Calculated properties

crystal, space group, case, method, remark, result
Y₂GaVO₆, P2₁/c, -, r²SCAN, -, formation energy -3.15 eV/atom
U₄Te₃O₄, I4/mmm, +4.5% uniaxial deformation along [001], PBEsol+SOC, -, "largest spin moment on one atom 2.073 μB; largest orbital moment on one atom, in size 1.751 μB"
P4/nmm TaMoN(001) on a Fdd2 TiP₂S₆(110) substrate, -, -, r²SCAN+rVV10, this method failed a lab check: work of separation, work of separation 0.998 J/m²
VCo4Ge2, R-3m, -, r²SCAN, -, elastic constant (C11) 293 GPa; elastic constant (C12) 114 GPa; elastic constant (C13) 102 GPa; elastic constant (C33) 275 GPa; elastic constant (C44) 52.3 GPa; elastic constant (C14) -12.7 GPa
Fe₃Pt₄Cu, P4/mmm, -, r²SCAN, -, shear modulus 86 GPa; Young's modulus 229 GPa
RbAmTe₂, R3̄m, -, r²SCAN+rVV10, -, magnetisation 0.45 T; spin polarisation at Fermi level 100 %
MgCoF₆, P3̄1c, -, r²SCAN+U, -, gap slope with pressure -17.3 meV/GPa; calculated gap slope with log volume 0.87 eV; calculated least direct gap slope with log volume 0.89 eV; log moment slope with log volume 0.21; hydrostatic bulk modulus 50.0 GPa
LiBS2, I-42d, -, GGA-PBEsol, -, bulk modulus 73 GPa
Ba₂BiScO₆, Fm3̄m, -, HSE, -, calculated least direct gap 3.48 eV; calculated band gap with spin-orbit coupling 3.50 eV; calculated least direct gap with spin-orbit coupling 3.52 eV
Li3PmSm2Te6, C2/m, -, r²SCAN+rVV10, 4f levels left out, energy above hull 0.0 meV/atom; density 5.78 g/cm³; formation energy with spin-orbit coupling -1.518 eV/atom
Ag3Au3Ga2, Cmcm, -, r²SCAN, -, states at the Fermi level per eV per atom of its element (Ag 4d) 0.054; states at the Fermi level per eV per atom of its element (Au 5d) 0.081; states at the Fermi level per eV per atom of its element (Ga 4s) 0.098; states at the Fermi level per eV per atom of its element (Ga 4p) 0.45
β-Si₃N₄, P6₃/m, "substitutional B on the N site, Wyckoff 2c, x = 1/3, y = 2/3, z = 0.25, under growth conditions that most favour this defect", r²SCAN with HSE06 band edges, -, formation energy with Fermi level at valence band top (charge +2) 1.60 eV; formation energy with Fermi level at valence band top (charge +1) 1.98 eV; formation energy with Fermi level at valence band top (charge 0) 2.97 eV; formation energy with Fermi level at valence band top (charge -1) 6.54 eV; formation energy with Fermi level at valence band top (charge -2) 11.47 eV